First-principles data

crystal	space group	theory	result
Au2Nb5Ta3	Amm2	PET-MAD-S 1.6 (machine-learned potential)	unit-cell volume 358.2 Å³; number of formula units Z 2
Al2Ga3P5	Imm2	PET-OMat-S (machine-learned potential)	unit-cell volume 417.4 Å³; number of formula units Z 2
Na2Al2O7B2	Cc	r²SCAN	unit-cell volume 599.6 Å³; number of atoms in the cell 52
Mo2O11P2	Cm	r2SCAN+U	unit-cell volume 808.8 Å³; number of atoms in the cell 60